| Crystal | Symmetry | Method | Result |
|---|---|---|---|
| Be5Se2Te3 | I-4m2 | sX-LDA | unit-cell volume 388.3 Å³; number of atoms in the cell 20; volume per atom 19.41 Å³ |
| LaVO4 | I41/a | r²SCAN | unit-cell volume 323.0 Å³; number of formula units Z 4; volume per atom 13.46 Å³ |
| AgBa4P | P2/m | LDA | unit-cell volume 260.1 Å³; number of formula units Z 1 |
| BN | Fmm2 | optB88-vdW | unit-cell volume (Z = 4) 71.44 Å³; volume per atom 8.930 Å³ |